crystal, space group, functional, average distance from Eu to its 6 nearest neighbors [Å], average distance from Ca to its 6 nearest neighbors [Å]
CaEuPBr, "P2/m, #10", GGA-PBEsol, 2.987, 2.991